| compound | space group | functional | result |
|---|---|---|---|
| AgF2 | #71 | rev-vdW-DF2 | unit cell volume (6 atoms) 86.13 Å³ |
| SnSiGe2 | Pmm2 | DFT (PBEsol) | unit cell volume 99.37 Å³; number of formula units Z 1 |
| SnPtGd | #216 | DFT (r2SCAN) | unit cell volume (12 atoms) 295.6 Å³; volume per atom 24.63 Å³ |
| Hf2InN | P63/mmc | DFT (r2SCAN) | unit cell volume (Z = 2) 133.8 Å³ |